Simulation summary

BaSrAgZn (F-43m) by r2SCAN meta-GGA => E_hull 67 meV atom⁻¹, cohesive energy Ec 2.22 eV/atom, D(EF) 0.90 per eV per atom, bare linear specific-heat coefficient γb 8.44 mJ/(mol K²), mass density 5.19 g cm⁻³
Eu2O2(CN2) (P-3m1) by r2SCAN meta-GGA => E_hull 0.0 meV atom⁻¹, cohesive energy Ec 5.78 eV/atom, D(EF) 0.24 per eV per atom, bare linear specific-heat coefficient γb 3.99 mJ/(mol K²), mass density 6.05 g cm⁻³
TiPd4 (I4/m) by r2SCAN meta-GGA => E_hull 76 meV atom⁻¹, cohesive energy Ec 4.70 eV/atom, D(EF) 1.00 per eV per atom, bare linear specific-heat coefficient γb 11.85 mJ/(mol K²), mass density 10.55 g cm⁻³
CaMnSb2 (P4/nmm) by r²SCAN+rVV10 => E_hull 0.0 meV atom⁻¹, cohesive energy Ec 3.51 eV/atom, D(EF) 0.15 per eV per atom, bare linear specific-heat coefficient γb 1.44 mJ/(mol K²), mass density 5.49 g cm⁻³, heat of formation with spin-orbit effects included -0.694 eV/atom; vs lab value: CaMnSb2 (SrZnSb2 type, Pnma): density 5.43 g/cm³ (single crystal, X-ray density, X-ray diffraction)
Mg3Rh13 (Amm2) by r2SCAN meta-GGA => E_hull 74 meV atom⁻¹, cohesive energy Ec 4.88 eV/atom, D(EF) 1.10 per eV per atom, bare linear specific-heat coefficient γb 41.4 mJ/(mol K²), mass density 10.33 g cm⁻³
Ti3Si (Pm-3m) by r2SCAN meta-GGA => E_hull 97 meV atom⁻¹, cohesive energy Ec 5.12 eV/atom, D(EF) 0.84 per eV per atom, bare linear specific-heat coefficient γb 7.96 mJ/(mol K²), mass density 4.59 g cm⁻³
HfCrMn (Imma) by r2SCAN meta-GGA => E_hull 38 meV atom⁻¹, cohesive energy Ec 4.42 eV/atom, D(EF) 0.81 per eV per atom, bare linear specific-heat coefficient γb 5.73 mJ/(mol K²), mass density 9.96 g cm⁻³, heat of formation with spin-orbit effects included -0.062 eV/atom
La6PtSe5 (C2/m) by r²SCAN+rVV10 => E_hull 3 meV atom⁻¹, cohesive energy Ec 5.85 eV/atom, D(EF) 0.43 per eV per atom, bare linear specific-heat coefficient γb 12.2 mJ/(mol K²), mass density 6.98 g cm⁻³, heat of formation with spin-orbit effects included -2.095 eV/atom
Pd4Au3Ge (I4/mmm) by r2SCAN meta-GGA => E_hull 70 meV atom⁻¹, cohesive energy Ec 4.02 eV/atom, D(EF) 0.41 per eV per atom, bare linear specific-heat coefficient γb 7.84 mJ/(mol K²), mass density 14.23 g cm⁻³, heat of formation with spin-orbit effects included -0.201 eV/atom
Ba8PtAu2Zn (P2/m) by r2SCAN meta-GGA => E_hull 31 meV atom⁻¹, cohesive energy Ec 3.00 eV/atom, D(EF) 0.79 per eV per atom, bare linear specific-heat coefficient γb 22.4 mJ/(mol K²), mass density 4.96 g cm⁻³, heat of formation with spin-orbit effects included -0.460 eV/atom
CsIn2Bi2 (I4/mmm) by r²SCAN+rVV10 => E_hull 0.0 meV atom⁻¹, cohesive energy Ec 2.57 eV/atom, D(EF) 0.17 per eV per atom, bare linear specific-heat coefficient γb 2.00 mJ/(mol K²), mass density 6.82 g cm⁻³, heat of formation with spin-orbit effects included -0.327 eV/atom
Sc5SnSi2 (I4/mcm) by r2SCAN meta-GGA => E_hull 30 meV atom⁻¹, cohesive energy Ec 4.85 eV/atom, D(EF) 0.94 per eV per atom, bare linear specific-heat coefficient γb 17.68 mJ/(mol K²), mass density 3.96 g cm⁻³, heat of formation with spin-orbit effects included -0.761 eV/atom
Ag5OF4 (I4/m) by r2SCAN meta-GGA => E_hull 41 meV atom⁻¹, cohesive energy Ec 2.99 eV/atom, D(EF) 0.45 per eV per atom, bare linear specific-heat coefficient γb 10.6 mJ/(mol K²), mass density 7.41 g cm⁻³
Pu7PBr12 (R-3) by r²SCAN+U => E_hull 0.0 meV atom⁻¹, D(EF) 0.80 per eV per atom, bare linear specific-heat coefficient γb 37.6 mJ/(mol K²), mass density 6.42 g cm⁻³, DOS at EF with SOC 0.76 per eV per atom
Mg5InAl (C2/c) by r2SCAN meta-GGA => E_hull 94 meV atom⁻¹, cohesive energy Ec 2.05 eV/atom, D(EF) 0.35 per eV per atom, bare linear specific-heat coefficient γb 5.81 mJ/(mol K²), mass density 2.81 g cm⁻³
La2Pt3AuZn4 (P-4m2) by r2SCAN meta-GGA => E_hull 38 meV atom⁻¹, cohesive energy Ec 4.22 eV/atom, D(EF) 0.51 per eV per atom, bare linear specific-heat coefficient γb 12.1 mJ/(mol K²), mass density 11.21 g cm⁻³, heat of formation with spin-orbit effects included -0.788 eV/atom
MgAu2Zn (Fm-3m) by r2SCAN meta-GGA => E_hull 0.0 meV atom⁻¹, cohesive energy Ec 2.93 eV/atom, D(EF) 0.24 per eV per atom, bare linear specific-heat coefficient γb 2.24 mJ/(mol K²), mass density 12.22 g cm⁻³, heat of formation with spin-orbit effects included -0.432 eV/atom
Pt2Ga2Bi (I4/mmm) by r2SCAN meta-GGA => E_hull 114 meV atom⁻¹, cohesive energy Ec 4.32 eV/atom, D(EF) 0.41 per eV per atom, bare linear specific-heat coefficient γb 4.85 mJ/(mol K²), mass density 13.16 g cm⁻³, heat of formation with spin-orbit effects included -0.399 eV/atom
HfZr2Ni2Pd2As4 (Pm) by r2SCAN meta-GGA => E_hull 12 meV atom⁻¹, cohesive energy Ec 5.13 eV/atom, D(EF) 0.13 per eV per atom, bare linear specific-heat coefficient γb 3.3 mJ/(mol K²), mass density 8.75 g cm⁻³, heat of formation with spin-orbit effects included -0.878 eV/atom
FePd3Cu2 (P4/mmm) by r2SCAN meta-GGA => E_hull 9 meV atom⁻¹, cohesive energy Ec 4.28 eV/atom, D(EF) 0.41 per eV per atom, bare linear specific-heat coefficient γb 5.82 mJ/(mol K²), mass density 10.34 g cm⁻³
Sr6CuAu2 (Pnnm) by r2SCAN meta-GGA => E_hull 45 meV atom⁻¹, cohesive energy Ec 2.76 eV/atom, D(EF) 0.58 per eV per atom, bare linear specific-heat coefficient γb 12.33 mJ/(mol K²), mass density 4.38 g cm⁻³, heat of formation with spin-orbit effects included -0.371 eV/atom
Hf3Rh2Ir (P-3m1) by r2SCAN meta-GGA => E_hull 77 meV atom⁻¹, cohesive energy Ec 7.11 eV/atom, D(EF) 0.82 per eV per atom, bare linear specific-heat coefficient γb 11.58 mJ/(mol K²), mass density 14.93 g cm⁻³, heat of formation with spin-orbit effects included -0.930 eV/atom
Hf2Ta4Al3C3 (C2/c) by r2SCAN meta-GGA => E_hull 5 meV atom⁻¹, cohesive energy Ec 7.20 eV/atom, D(EF) 0.30 per eV per atom, bare linear specific-heat coefficient γb 8.5 mJ/(mol K²), mass density 11.12 g cm⁻³, heat of formation with spin-orbit effects included -0.690 eV/atom
NH4CuCl3 (P-4m2) by r2SCAN meta-GGA => E_hull 14 meV atom⁻¹, cohesive energy Ec 3.12 eV/atom, D(EF) 0.15 per eV per atom, bare linear specific-heat coefficient γb 3.24 mJ/(mol K²), mass density 2.77 g cm⁻³; vs lab value: NH4CuCl3 (P21/c): density 2.42 g/cm³
K4Pu3ZrS8 (R-3m) by r²SCAN+rVV10 => E_hull 11 meV atom⁻¹, cohesive energy Ec 4.75 eV/atom, D(EF) 0.53 per eV per atom, bare linear specific-heat coefficient γb 20.0 mJ/(mol K²), mass density 4.99 g cm⁻³, heat of formation with spin-orbit effects included -1.898 eV/atom
ZrMnSn (P6_3/mmc) by r2SCAN meta-GGA => E_hull 43 meV atom⁻¹, cohesive energy Ec 4.44 eV/atom, D(EF) 0.70 per eV per atom, bare linear specific-heat coefficient γb 4.98 mJ/(mol K²), mass density 7.49 g cm⁻³, heat of formation with spin-orbit effects included -0.385 eV/atom
UCr4C4 (I4/m) by r2SCAN meta-GGA => E_hull 0.0 meV atom⁻¹, cohesive energy Ec 5.68 eV/atom, D(EF) 0.37 per eV per atom, bare linear specific-heat coefficient γb 7.92 mJ/(mol K²), mass density 8.39 g cm⁻³, heat of formation with spin-orbit effects included -0.149 eV/atom
Ti3NiRu2 (P4/mmm) by r2SCAN meta-GGA => E_hull 28 meV atom⁻¹, cohesive energy Ec 5.88 eV/atom, D(EF) 0.45 per eV per atom, bare linear specific-heat coefficient γb 6.36 mJ/(mol K²), mass density 7.94 g cm⁻³
Mn4Ir7Ge6 (Im-3m) by r2SCAN meta-GGA => E_hull 43 meV atom⁻¹, cohesive energy Ec 5.42 eV/atom, D(EF) 0.32 per eV per atom, bare linear specific-heat coefficient γb 12.8 mJ/(mol K²), mass density 12.8 g cm⁻³, heat of formation with spin-orbit effects included -0.351 eV/atom
Ba4CaSb3O12 (Im-3m) by r2SCAN meta-GGA => E_hull 45 meV atom⁻¹, cohesive energy Ec 5.06 eV/atom, D(EF) 0.10 per eV per atom, bare linear specific-heat coefficient γb 4.8 mJ/(mol K²), mass density 6.43 g cm⁻³, heat of formation with spin-orbit effects included -2.456 eV/atom
La3AuC (P2_1/m) by r2SCAN meta-GGA => E_hull 53 meV atom⁻¹, cohesive energy Ec 5.02 eV/atom, D(EF) 0.88 per eV per atom, bare linear specific-heat coefficient γb 10.40 mJ/(mol K²), mass density 7.54 g cm⁻³, heat of formation with spin-orbit effects included -0.456 eV/atom
Ba3GaGe3 (Imm2) by r2SCAN meta-GGA => E_hull 12 meV atom⁻¹, cohesive energy Ec 3.62 eV/atom, D(EF) 0.38 per eV per atom, bare linear specific-heat coefficient γb 6.30 mJ/(mol K²), mass density 5.39 g cm⁻³